Calculated properties

orthorhombic lead(II) oxide (PbO) (space group Amm2) by r2SCAN-L → unit-cell volume (Z = 6) 304.8 Å³, volume per atom 25.40 Å³
tetragonal Ge3Sn (space group P-4m2) by r²SCAN → unit cell volume 103.3 Å³, number of atoms in the cell 4, volume per atom 25.82 Å³
rhombohedral Ge7Ru8Si (space group R3) by MACE-MPA-0 (machine-learned potential) → cell volume V (hexagonal axes) 693.9 Å³, number of formula units Z 3
tetragonal Nb13O44Ru4 (space group I-4) by r²SCAN → cell volume V (122 atoms) 1643 Å³, volume per atom 13.47 Å³
monoclinic C8H18N2S4 (space group C2/m) by HSE06+D3 → cell volume 708.9 Å³, number of atoms in the cell 64
trigonal AlSi2Y (space group P-3m1) by r²SCAN → volume of the unit cell 157.4 Å³, number of atoms in the cell 8
rhombohedral Pb4SSe2Te (space group R3m) by PBEsol → unit-cell volume (hexagonal axes) 692.2 Å³, number of formula units Z 3, volume per atom 28.84 Å³
orthorhombic CuO6PdSi2 (space group Pmna) by r2SCAN+U+rVV10 → unit cell volume (20 atoms) 233.4 Å³
monoclinic cesium chromate (Cs2CrO4) (space group C2/m) by r²SCAN → conventional cell volume 604.0 Å³, number of formula units Z 4, volume per atom 21.57 Å³
monoclinic AsMg2P3Si2 (space group C2) by PBEsol → volume of the conventional unit cell 341.0 Å³, number of atoms in the cell 16, volume per atom 21.31 Å³
tetragonal MgSSeZn (space group P4/mmm) by PET-MAD-S 1.6 (machine-learned potential) → unit cell volume 73.44 Å³, number of formula units Z 1
monoclinic Pt7Sn3 (space group C2/m) by PET-OMat-S (machine-learned potential) → unit cell volume (20 atoms) 346.8 Å³, volume per atom 17.34 Å³
monoclinic Cu3Pt (space group C2/m) by PET-MAD-S 1.6 (machine-learned potential) → cell volume (8 atoms) 100.5 Å³, volume per atom 12.57 Å³
rhombohedral CsO2Tm (space group R-3m) by HISS → unit cell volume (hexagonal axes, Z = 3) 213.8 Å³
trigonal K2O7PbSi2Sr (space group P3) by r²SCAN → unit cell volume 217.8 Å³, number of atoms in the cell 13
cubic CaO4Y2 (space group Fd-3m) by LDA → volume of the conventional unit cell (Z = 8) 845.1 Å³, volume per atom 15.09 Å³